We ran r²SCAN+rVV10 on Bi2HgBaK2 (Pmc21) and found that its electrons per atom (filled shells, Bi 6s) is 1.8, its band centre from the Fermi level (filled shells, Bi 6s) is -10.21 eV, its electrons per atom (filled shells, Bi 6p) is 4.6 and its band centre from the Fermi level (filled shells, Bi 6p) is -1.29 eV.

We ran r²SCAN on ScZnGa5 (P4/mmm) and found that its electrons per atom (filled shells, Sc 3d) is 2.1, its band centre from the Fermi level (filled shells, Sc 3d) is -2.55 eV, its electrons per atom (filled shells, Zn 3d) is 9.9, its band centre from the Fermi level (filled shells, Zn 3d) is -8.40 eV, its electrons per atom (filled shells, Ga 4s) is 1.2 and its band centre from the Fermi level (filled shells, Ga 4s) is -6.37 eV.

When Sr2PtCuGa4 (Amm2) is calculated with r²SCAN, the electrons per atom (filled shells, Pt 5d) is 9.1, the band centre from the Fermi level (filled shells, Pt 5d) is -3.69 eV, the electrons per atom (filled shells, Cu 3d) is 9.7, the band centre from the Fermi level (filled shells, Cu 3d) is -3.49 eV, the electrons per atom (filled shells, Ga 4s) is 1.3 and the band centre from the Fermi level (filled shells, Ga 4s) is -6.19 eV.

When Sn2Ga2Mg5 (Cmce) is calculated with r²SCAN, the electrons per atom (filled shells, Ga 4s) is 1.5, the band centre from the Fermi level (filled shells, Ga 4s) is -6.41 eV, the electrons per atom (filled shells, Ga 4p) is 3.3, the band centre from the Fermi level (filled shells, Ga 4p) is -2.62 eV, the electrons per atom (filled shells, Sn 5s) is 1.8 and the band centre from the Fermi level (filled shells, Sn 5s) is -7.05 eV.

When Sc6Si2Te3Se (C2/m) is calculated with r²SCAN, the electrons per atom (filled shells, Sc 3d) is 1.8, the band centre from the Fermi level (filled shells, Sc 3d) is -2.64 eV, the electrons per atom (filled shells, Si 3p) is 3.4, the band centre from the Fermi level (filled shells, Si 3p) is -2.10 eV, the electrons per atom (filled shells, Te 5s) is 1.7 and the band centre from the Fermi level (filled shells, Te 5s) is -12.28 eV.

We ran r²SCAN on Rh12La4B3As (Im-3m) and found that its electrons per atom (filled shells, B 2p) is 2.3, its band centre from the Fermi level (filled shells, B 2p) is -4.22 eV, its electrons per atom (filled shells, As 4s) is 1.4, its band centre from the Fermi level (filled shells, As 4s) is -12.91 eV, its electrons per atom (filled shells, As 4p) is 3.4 and its band centre from the Fermi level (filled shells, As 4p) is -5.07 eV.

We ran r²SCAN+rVV10 on Bi3PdCa3 (C2/m) and found that its electrons per atom (filled shells, Pd 4d) is 9.5, its band centre from the Fermi level (filled shells, Pd 4d) is -2.90 eV, its electrons per atom (filled shells, Bi 6s) is 1.8, its band centre from the Fermi level (filled shells, Bi 6s) is -10.94 eV, its electrons per atom (filled shells, Bi 6p) is 4.2 and its band centre from the Fermi level (filled shells, Bi 6p) is -2.41 eV.

When NbInBa4O8 (Cmmm) is calculated with r²SCAN, the electrons per atom (filled shells, Ba 5p) is 5.9, the band centre from the valence band top (filled shells, Ba 5p) is -10.72 eV, the electrons per atom (filled shells, In 5s) is 0.6, the band centre from the valence band top (filled shells, In 5s) is -4.94 eV, the electrons per atom (filled shells, In 5p) is 0.7 and the band centre from the valence band top (filled shells, In 5p) is -3.03 eV.

We ran r²SCAN+rVV10 on AlPS4 (P222) and found that its electrons per atom (filled shells, Al 3p) is 1.6, its electrons per atom (filled shells, P 3p) is 2.8, its electrons per atom (filled shells, S 3p) is 4.5 and its band centre from the valence band top (filled shells, S 3p) is -2.57 eV.

When Zn8Au3Sr3 (C2/m) is calculated with r²SCAN, the electrons per atom (filled shells, Au 5d) is 9.8, the band centre from the Fermi level (filled shells, Au 5d) is -4.78 eV, the electrons per atom (filled shells, Zn 3d) is 10 and the band centre from the Fermi level (filled shells, Zn 3d) is -7.46 eV.

When Zn9Ag2Sc3 (Immm) is calculated with r²SCAN, the electrons per atom (filled shells, Sc 3d) is 2.2, the band centre from the Fermi level (filled shells, Sc 3d) is -1.64 eV, the electrons per atom (filled shells, Ag 4d) is 9.8, the band centre from the Fermi level (filled shells, Ag 4d) is -5.36 eV, the electrons per atom (filled shells, Zn 3d) is 10 and the band centre from the Fermi level (filled shells, Zn 3d) is -7.59 eV.

When Sr7H12Cl2 (P-6) is calculated with r²SCAN, the electrons per atom (filled shells, H 1s) is 1.6, the band centre from the valence band top (filled shells, H 1s) is -0.87 eV, the electrons per atom (filled shells, Cl 3p) is 5.8 and the band centre from the valence band top (filled shells, Cl 3p) is -3.23 eV.

We ran r²SCAN on UPa3N7 (Cmcm) and found that its electrons per atom (filled shells, Pa 6d) is 1.8, its band centre from the valence band top (filled shells, Pa 6d) is -3.16 eV, its electrons per atom (filled shells, Pa 5f) is 1.6, its band centre from the valence band top (filled shells, Pa 5f) is -1.55 eV, its electrons per atom (filled shells, U 6d) is 1.9 and its band centre from the valence band top (filled shells, U 6d) is -3.31 eV.

When BiNa2AtO6 (P21/c) is calculated with r²SCAN, the electrons per atom (filled shells, O 2p) is 5.0 and the band centre from the valence band top (filled shells, O 2p) is -2.45 eV.

When NpTiS3 (Pnma) is calculated with r²SCAN, the electrons per atom (filled shells, Np 6d) is 2.0, the electrons per atom (filled shells, Np 5f) is 4.2, the band centre from the Fermi level (filled shells, Np 5f) is -0.92 eV, the electrons per atom (filled shells, Ti 3d) is 2.7, the band centre from the Fermi level (filled shells, Ti 3d) is -2.97 eV and the electrons per atom (filled shells, S 3p) is 4.6.

We ran r²SCAN on PtIrMg2 (P4/mmm) and found that its electrons per atom (filled shells, Ir 5d) is 8.6, its band centre from the Fermi level (filled shells, Ir 5d) is -1.93 eV, its electrons per atom (filled shells, Pt 5d) is 9.4 and its band centre from the Fermi level (filled shells, Pt 5d) is -3.04 eV.

We ran r²SCAN on PdCa3 (Cmcm) and found that its electrons per atom (filled shells, Pd 4d) is 9.7 and its band centre from the Fermi level (filled shells, Pd 4d) is -3.04 eV.

When Mn3WHf2 (R-3m) is calculated with r²SCAN, the electrons per atom (filled shells, Hf 5d) is 3.1, the band centre from the Fermi level (filled shells, Hf 5d) is -1.96 eV, the electrons per atom (filled shells, W 5d) is 5.1, the band centre from the Fermi level (filled shells, W 5d) is -2.59 eV, the electrons per atom (filled shells, Mn 3d) is 5.8 and the band centre from the Fermi level (filled shells, Mn 3d) is -1.88 eV.

We ran r²SCAN on CaGeSeO6 (P-31c) and found that its electrons per atom (filled shells, O 2p) is 5.0 and its band centre from the valence band top (filled shells, O 2p) is -2.19 eV.

When Ti3ZrSr4O12 (P4/mmm) is calculated with r²SCAN, the electrons per atom (filled shells, Zr 4d) is 1.8, the band centre from the valence band top (filled shells, Zr 4d) is -3.33 eV, the electrons per atom (filled shells, Ti 3d) is 2.0, the band centre from the valence band top (filled shells, Ti 3d) is -3.27 eV, the electrons per atom (filled shells, O 2p) is 5.1 and the band centre from the valence band top (filled shells, O 2p) is -2.18 eV.

When HfO2 (P21212) is calculated with r²SCAN, the electrons per atom (filled shells, Hf 5d) is 1.7, the band centre from the valence band top (filled shells, Hf 5d) is -3.46 eV, the electrons per atom (filled shells, O 2p) is 4.9 and the band centre from the valence band top (filled shells, O 2p) is -2.43 eV.

We ran r²SCAN on LiCu2Ge (Fm-3m) and found that its electrons per atom (filled shells, Cu 3d) is 9.8, its band centre from the Fermi level (filled shells, Cu 3d) is -3.40 eV, its electrons per atom (filled shells, Ge 4s) is 1.5, its band centre from the Fermi level (filled shells, Ge 4s) is -9.31 eV, its electrons per atom (filled shells, Ge 4p) is 3.7 and its band centre from the Fermi level (filled shells, Ge 4p) is -3.72 eV.

When TiCrCsF6 (C2) is calculated with r²SCAN+U, the electrons per atom (filled shells, Cs 5p) is 6.0, the band centre from the valence band top (filled shells, Cs 5p) is -9.28 eV, the electrons per atom (filled shells, Cr 3d) is 4.3, the band centre from the valence band top (filled shells, Cr 3d) is -1.78 eV, the electrons per atom (filled shells, Ti 3d) is 2.0 and the band centre from the valence band top (filled shells, Ti 3d) is -4.16 eV.

We ran r²SCAN on La2PdCu3Ge4 (P-4m2) and found that its electrons per atom (filled shells, Cu 3d) is 9.7, its band centre from the Fermi level (filled shells, Cu 3d) is -3.43 eV, its electrons per atom (filled shells, Ge 4s) is 1.5, its band centre from the Fermi level (filled shells, Ge 4s) is -8.61 eV, its electrons per atom (filled shells, Ge 4p) is 3.0 and its band centre from the Fermi level (filled shells, Ge 4p) is -2.99 eV.

We ran r²SCAN+rVV10 on SnKRbSeS2 (P-1) and found that its electrons per atom (filled shells, Sn 5p) is 2.0, its electrons per atom (filled shells, Se 4p) is 4.9, its band centre from the valence band top (filled shells, Se 4p) is -0.87 eV, its electrons per atom (filled shells, S 3p) is 4.9 and its band centre from the valence band top (filled shells, S 3p) is -1.59 eV.

When C12H17NO4S (P21) is calculated with r²SCAN+rVV10, the electrons per atom (filled shells, C 2p) is 2.7, the band centre from the valence band top (filled shells, C 2p) is -4.78 eV, the electrons per atom (filled shells, H 1s) is 0.6, the band centre from the valence band top (filled shells, H 1s) is -5.71 eV, the electrons per atom (filled shells, O 2p) is 4.7 and the band centre from the valence band top (filled shells, O 2p) is -3.42 eV.

When Pd5In2Bi (I4/mmm) is calculated with r²SCAN, the electrons per atom (filled shells, Pd 4d) is 9.4, the band centre from the Fermi level (filled shells, Pd 4d) is -2.83 eV, the electrons per atom (filled shells, In 5s) is 1.0, the band centre from the Fermi level (filled shells, In 5s) is -6.61 eV, the electrons per atom (filled shells, In 5p) is 2.0 and the band centre from the Fermi level (filled shells, In 5p) is -3.80 eV.

We ran r²SCAN on InPdSm (P-62m) and found that its electrons per atom (filled shells, In 5p) is 2.2 and its band centre from the Fermi level (filled shells, In 5p) is -2.21 eV.

We ran r²SCAN+rVV10 on In3Bi3S8 (R-3m) and found that its electrons per atom (filled shells, Bi 6s) is 2.0, its band centre from the Fermi level (filled shells, Bi 6s) is -11.44 eV, its electrons per atom (filled shells, Bi 6p) is 2.2, its electrons per atom (filled shells, In 5s) is 1.2, its band centre from the Fermi level (filled shells, In 5s) is -6.24 eV and its electrons per atom (filled shells, In 5p) is 1.5.

We ran r²SCAN on Ti3TaMn8 (P3m1) and found that its electrons per atom (filled shells, Ti 3d) is 2.9, its band centre from the Fermi level (filled shells, Ti 3d) is -1.57 eV, its electrons per atom (filled shells, Ta 5d) is 4.2, its band centre from the Fermi level (filled shells, Ta 5d) is -2.14 eV, its electrons per atom (filled shells, Mn 3d) is 5.7 and its band centre from the Fermi level (filled shells, Mn 3d) is -2.78 eV.

We ran r²SCAN on SnPd9Sc2 (P4/mmm) and found that its electrons per atom (filled shells, Sc 3d) is 1.7, its band centre from the Fermi level (filled shells, Sc 3d) is -2.54 eV, its electrons per atom (filled shells, Pd 4d) is 9.3, its band centre from the Fermi level (filled shells, Pd 4d) is -2.71 eV, its electrons per atom (filled shells, Sn 5s) is 1.4 and its band centre from the Fermi level (filled shells, Sn 5s) is -7.50 eV.

We ran r²SCAN on CuPt2Ba (R-3m) and found that its electrons per atom (filled shells, Ba 5p) is 6.0, its band centre from the Fermi level (filled shells, Ba 5p) is -13.75 eV, its electrons per atom (filled shells, Pt 5d) is 9.2, its band centre from the Fermi level (filled shells, Pt 5d) is -3.06 eV, its electrons per atom (filled shells, Cu 3d) is 9.7 and its band centre from the Fermi level (filled shells, Cu 3d) is -2.60 eV.